Simulation summary

With r²SCAN with spin–orbit coupling, we obtain for electrons in the conduction band of BaCuAs [P-6m2, #187] (remark: The undoped crystal's own electrons and holes change the coefficient by 10 μV/K or more up to 10¹⁹ per cm³ at 300 K, up to 10²⁰ at 600 K and up to 10²¹ at 900 K, and the second set's often at heavier doping and lower temperature too. Those values, of which some even have their sign reversed, hang on the gap, and on giving electrons and holes the same relaxation time. r2SCAN usually makes a gap too narrow. HSE06 gives these bands a gap of 0.55 eV) a Seebeck coefficient at 600 K (doping 1e+18 per cm³) of 104 μV/K, a Seebeck coefficient at 600 K (doping 1e+19 per cm³) of 82 μV/K, a Seebeck coefficient at 600 K (doping 1e+20 per cm³) of -177 μV/K and a Seebeck coefficient at 600 K (doping 1e+21 per cm³) of -222 μV/K.
With r²SCAN with spin–orbit coupling, we obtain for holes in Co2PdNb4Se12 [C2/m] (remark: The undoped crystal's own electrons and holes change the coefficient by 10 μV/K or more up to 10²⁰ per cm³ at 300 K, up to 10²¹ at 600 K and up to 10²¹ at 900 K, and the second set's often at heavier doping and lower temperature too. Those values, of which some even have their sign reversed, hang on the overlap, and on giving electrons and holes the same relaxation time. r2SCAN can close a real gap) a Seebeck coefficient at 600 K (doping 1e+20 per cm³) of -12 μV/K and a Seebeck coefficient at 600 K (doping 1e+21 per cm³) of 33 μV/K.
With HSE06 with spin–orbit coupling, we obtain for electrons in the conduction band of PbSbF₇ [P-1, #2] a Seebeck coefficient at 600 K (doping 1e+18 per cm³) of -617 μV/K, a Seebeck coefficient at 600 K (doping 1e+19 per cm³) of -420 μV/K, a Seebeck coefficient at 600 K (doping 1e+20 per cm³) of -229 μV/K and a Seebeck coefficient at 600 K (doping 1e+21 per cm³) of -68 μV/K.
Calculations on hole-type charge carriers in ordered Mg₀.₅Cd₀.₅Te [Cm, #8] with r²SCAN with spin–orbit coupling yield a Seebeck coefficient at 600 K (doping 1e+18 per cm³) of 607 μV/K, a Seebeck coefficient at 600 K (doping 1e+19 per cm³) of 410 μV/K, a Seebeck coefficient at 600 K (doping 1e+20 per cm³) of 220 μV/K and a Seebeck coefficient at 600 K (doping 1e+21 per cm³) of 76 μV/K.
Calculations on holes in LiBiF6 [R-3] with r²SCAN with spin–orbit coupling (remark: The holes are so heavy that they may hop rather than move in bands, which the calculation assumes) yield a Seebeck coefficient at 600 K (doping 1e+18 per cm³) of 928 μV/K, a Seebeck coefficient at 600 K (doping 1e+19 per cm³) of 729 μV/K, a Seebeck coefficient at 600 K (doping 1e+20 per cm³) of 531 μV/K and a Seebeck coefficient at 600 K (doping 1e+21 per cm³) of 332 μV/K.
Calculations on hole-type charge carriers in cubic perovskite strontium tin oxide with HSE06 with spin–orbit coupling yield a Seebeck coefficient at 600 K (doping 1e+18 per cm³) of 796 μV/K, a Seebeck coefficient at 600 K (doping 1e+19 per cm³) of 598 μV/K, a Seebeck coefficient at 600 K (doping 1e+20 per cm³) of 400 μV/K and a Seebeck coefficient at 600 K (doping 1e+21 per cm³) of 206 μV/K.
Calculations on electrons in the conduction band of defect chalcopyrite zinc gallium telluride [I-4, #82] with r²SCAN with spin–orbit coupling yield a Seebeck coefficient at 600 K (doping 1e+18 per cm³) of -567 μV/K, a Seebeck coefficient at 600 K (doping 1e+19 per cm³) of -372 μV/K, a Seebeck coefficient at 600 K (doping 1e+20 per cm³) of -199 μV/K and a Seebeck coefficient at 600 K (doping 1e+21 per cm³) of -81 μV/K.
Calculations on hole-type charge carriers in Cu₂HgSiSe₃S [Cm, #8] with r²SCAN with spin–orbit coupling (remark: The undoped crystal's own electrons and holes change the coefficient by 10 μV/K or more up to 10¹⁹ per cm³ at 600 K and up to 10²⁰ at 900 K, and the second set's often at heavier doping and lower temperature too. Those values, of which some even have their sign reversed, hang on the gap, and on giving electrons and holes the same relaxation time. r2SCAN usually makes a gap too narrow. HSE06 gives these bands a gap of 1.05 eV) yield a Seebeck coefficient at 600 K (doping 1e+18 per cm³) of -11 μV/K, a Seebeck coefficient at 600 K (doping 1e+19 per cm³) of 456 μV/K, a Seebeck coefficient at 600 K (doping 1e+20 per cm³) of 301 μV/K and a Seebeck coefficient at 600 K (doping 1e+21 per cm³) of 148 μV/K.
With r²SCAN with spin–orbit coupling, we obtain for electrons in the conduction band of sibirskite (CaBO₂(OH)) a Seebeck coefficient at 600 K (doping 1e+18 per cm³) of -501 μV/K, a Seebeck coefficient at 600 K (doping 1e+19 per cm³) of -306 μV/K and a Seebeck coefficient at 600 K (doping 1e+20 per cm³) of -130 μV/K.
Calculations on electrons in the conduction band of BaSrMgWO₆ [F-43m, #216] with HSE06 with spin–orbit coupling yield a Seebeck coefficient at 600 K (doping 1e+18 per cm³) of -752 μV/K, a Seebeck coefficient at 600 K (doping 1e+19 per cm³) of -554 μV/K, a Seebeck coefficient at 600 K (doping 1e+20 per cm³) of -357 μV/K and a Seebeck coefficient at 600 K (doping 1e+21 per cm³) of -170 μV/K.
With r²SCAN with spin–orbit coupling, we obtain for hole-type charge carriers in Ba₂InAlO₅ [P6₃/mmc, #194] a Seebeck coefficient at 600 K (doping 1e+18 per cm³) of 794 μV/K, a Seebeck coefficient at 600 K (doping 1e+19 per cm³) of 596 μV/K, a Seebeck coefficient at 600 K (doping 1e+20 per cm³) of 398 μV/K and a Seebeck coefficient at 600 K (doping 1e+21 per cm³) of 198 μV/K.
With r²SCAN with spin–orbit coupling, we obtain for hole-type charge carriers in CaMgIn₄S₈ [R3m, #160] (remark: The undoped crystal's own electrons and holes change the coefficient by 10 μV/K or more up to 10¹⁸ per cm³ at 900 K, and the second set's often at heavier doping and lower temperature too. Those values hang on the gap, and on giving electrons and holes the same relaxation time. r2SCAN usually makes a gap too narrow. HSE06 gives these bands a gap of 1.52 eV) a Seebeck coefficient at 600 K (doping 1e+18 per cm³) of 789 μV/K, a Seebeck coefficient at 600 K (doping 1e+19 per cm³) of 591 μV/K, a Seebeck coefficient at 600 K (doping 1e+20 per cm³) of 396 μV/K and a Seebeck coefficient at 600 K (doping 1e+21 per cm³) of 215 μV/K.